Calculated properties

| Crystal | Symmetry | Method | Result |
|---|---|---|---|
| V₅CrGa₂ | I4/mmm | r2SCAN meta-GGA | ε2 at 0.5 eV excluding the intraband (Drude) term 19; ε2 at 0.75 eV excluding the intraband (Drude) term 46; ε2 at 1 eV excluding the intraband (Drude) term 50; ε2 at 1.25 eV excluding the intraband (Drude) term 45; ε2 at 1.5 eV excluding the intraband (Drude) term 38; ε2 at 2 eV excluding the intraband (Drude) term 33 |
| FeRhIr | I4mm | r2SCAN meta-GGA | ε2 at 3 eV excluding the intraband (Drude) term 18; ε2 at 5 eV excluding the intraband (Drude) term 6.2 |
| LaY₂Al₂ | P4/mbm | r2SCAN meta-GGA | ε2 at 3 eV excluding the intraband (Drude) term 9.8; ε2 at 5 eV excluding the intraband (Drude) term 7.0 |
| SrScAu₂ | Fm3̄m | r2SCAN meta-GGA | ε2 at 3 eV excluding the intraband (Drude) term 7.6; ε2 at 5 eV excluding the intraband (Drude) term 7.1 |
| Pt₂AuZn₃ | P4/mmm | r2SCAN meta-GGA | ε2 at 3 eV excluding the intraband (Drude) term 9.8; ε2 at 5 eV excluding the intraband (Drude) term 6.9 |
| RhPdCuSb | F-43m | r2SCAN meta-GGA | ε2 at 0.5 eV excluding the intraband (Drude) term 38; ε2 at 0.75 eV excluding the intraband (Drude) term 9.0; ε2 at 1 eV excluding the intraband (Drude) term 5.1; ε2 at 1.25 eV excluding the intraband (Drude) term 7.6; ε2 at 1.5 eV excluding the intraband (Drude) term 9.9; ε2 at 2 eV excluding the intraband (Drude) term 11 |
| Mo₂Ru₆B | Fm3̄m | r2SCAN meta-GGA | ε2 at 3 eV excluding the intraband (Drude) term 29; ε2 at 5 eV excluding the intraband (Drude) term 8.8 |
| Sc₃ZnN | Pm3̄m | r2SCAN meta-GGA | ε2 at 0.5 eV excluding the intraband (Drude) term 25; ε2 at 0.75 eV excluding the intraband (Drude) term 19; ε2 at 1 eV excluding the intraband (Drude) term 16; ε2 at 1.25 eV excluding the intraband (Drude) term 16; ε2 at 1.5 eV excluding the intraband (Drude) term 12; ε2 at 2 eV excluding the intraband (Drude) term 21 |
| MgZr₂Cu₂ | P4/mbm | r2SCAN meta-GGA | ε2 at 0.5 eV excluding the intraband (Drude) term 63; ε2 at 0.75 eV excluding the intraband (Drude) term 47; ε2 at 1 eV excluding the intraband (Drude) term 41; ε2 at 1.25 eV excluding the intraband (Drude) term 30; ε2 at 1.5 eV excluding the intraband (Drude) term 24; ε2 at 2 eV excluding the intraband (Drude) term 19 |
| Nd₂Cu₂Cd | Cmmm | r2SCAN meta-GGA | ε2 at 0.5 eV excluding the intraband (Drude) term 81; ε2 at 0.75 eV excluding the intraband (Drude) term 59; ε2 at 1 eV excluding the intraband (Drude) term 34; ε2 at 1.25 eV excluding the intraband (Drude) term 27; ε2 at 1.5 eV excluding the intraband (Drude) term 21; ε2 at 2 eV excluding the intraband (Drude) term 12 |
| MnFeAlSi | Pmmm | r2SCAN meta-GGA | ε2 at 0.5 eV excluding the intraband (Drude) term 54; ε2 at 0.75 eV excluding the intraband (Drude) term 34; ε2 at 1 eV excluding the intraband (Drude) term 29; ε2 at 1.25 eV excluding the intraband (Drude) term 26; ε2 at 1.5 eV excluding the intraband (Drude) term 24; ε2 at 2 eV excluding the intraband (Drude) term 21 |
| BaMg₇Ag₅ | Imm2 | r2SCAN meta-GGA | ε2 at 3 eV excluding the intraband (Drude) term 5.4; ε2 at 5 eV excluding the intraband (Drude) term 2.9 |